crystal; symmetry; system; theory; remark; result; expt.
rhombohedral Al4C3; -; -; r2SCAN + SOC; -; "thermopower S (undoped, a direction, 900 K) -660 μV/K; intrinsic Seebeck coefficient along the c axis at 900 K -555 μV/K"; -
monoclinic potassium copper cobalt bromide (KCuCoBr5); C2/c, monoclinic; -; r2SCAN+U+rVV10; -; "electron effective mass for density of states calculations 10 m_e; conduction-band effective DOS at room temperature 8.4e+20 per cm³; energy separation to the next conduction band of the same spin 0.00 eV; hole mass 11 m_e; effective hole mass for density of states calculations 9.0 m_e; Nv at room temperature 6.8e+20 per cm³"; -
NaCu2(SO4)2(OH)·H2O; Cm; -; DFT-r2SCAN; -; "energy above the ground-state hull 0.0 meV atom⁻¹; cohesion energy 4.12 eV per atom; calculated density 3.50 g/cc"; NaCu2(SO4)2(OH)(H2O) (natrochalcite, C2/m): density = 3.49 g/cm³
chalcopyrite MgSiAs2; -; Mg 2p, reference: magnesium, in space group 194; DFT-r2SCAN; -; "binding energy relative to the valence band maximum 49.43 eV; core-level ΔEb -0.07 eV; core-level shift in the initial-state approximation -0.88 eV; BE shift due to core-hole screening 0.81 eV"; -
CsK5Bi2; P3m1; -; TASK; -; calculated minimum direct band gap 1.795 eV; -
K3AlBi2; Ibam; -; r2SCAN+rVV10; -; "Bader partial charge averaged over K sites 0.74 e; Bader partial charge averaged over Al sites 1.27 e; Bader partial charge averaged over Bi sites -1.75 e"; -
NaInSi2O6; C2/c; -; DFT-r2SCAN; -; "elastic tensor component C44 52.2 GPa; elastic tensor component C55 44.5 GPa; elastic tensor component C66 71.7 GPa; elastic tensor component C15 13.2 GPa; elastic tensor component C25 7.5 GPa; elastic tensor component C35 14.9 GPa"; -
Ca3Sn5; Cmcm; -; DFT-r2SCAN; -; "bare Drude plasma energy 3.20 eV; smallest principal Drude plasma energy ħω_p 2.79 eV; first (lowest) plasmon energy 12.73 eV; −ε′/ε″ (633 nm) 0.12; solar absorptance of an opaque sample 39 %; fraction of daylight transmitted by a 10-nm-thick film 17 %"; -
α-Na2CO3; -; -; DD-r2SCANH; -; calculated VBM–CBM gap 8.0 eV; -
ScGaSn2; P4/mmm; -; DFT-r2SCAN; -; "σ_abs/V for a small spherical nanoparticle in water at λ = 400–700 nm 11 μm²/μm³; σ_abs/V for a small spherical nanoparticle in water at λ = 700–1350 nm 2.5 μm²/μm³"; -
Ruddlesden–Popper Zr2Ba3O7; -; Al dopant on a Zr site, in the growth that favours it most; r2SCAN with HSE06 band edges; further charges may be stable; "formation energy E_f of the defect with charge +1 for a Fermi level at the top of the valence band 0.70 eV; formation energy E_f of the defect with charge 0 for a Fermi level at the top of the valence band 1.44 eV; formation energy E_f of the defect with charge -1 for a Fermi level at the top of the valence band 2.60 eV"; -
VRhIr; Cmcm; -; DFT-r2SCAN; -; "V 3d projected DOS at the Fermi level (states/eV per V atom) 1.10; Rh 4d projected DOS at the Fermi level (states/eV per Rh atom) 0.87; Ir 5d projected DOS at the Fermi level (states/eV per Ir atom) 0.66"; -
Pb(111) on RuB2(110) (ruthenium diboride structure); -; -; r2SCAN+rVV10; -; "ideal work of separation 1.55 J m⁻²; work of adhesion (lesser of the work of separation and twice the metal surface energy) 0.93 J m⁻²; angle of contact 0 °; film–substrate separation 2.26 Å"; -
tetragonal vanadium selenide (V5Se2); I4/mmm, tetragonal; on the lattice of Nb5Se2; HSE12; -; calculated VBM–CBM gap 0.0 eV; -
AgIn5Se8; P-42m; -; r2SCAN+rVV10; -; "root-mean-square displacement of Ag along one axis at 0 K 0.057 Å; root-mean-square displacement of In along one axis at 0 K 0.043 Å; root-mean-square displacement of Se along one axis at 0 K 0.047 Å"; -
InGaS2; I4/mcm; -; DFT-r2SCAN; -; "energy above the ground-state hull 95 meV atom⁻¹; cohesion energy 3.43 eV per atom; calculated density 4.40 g/cc"; -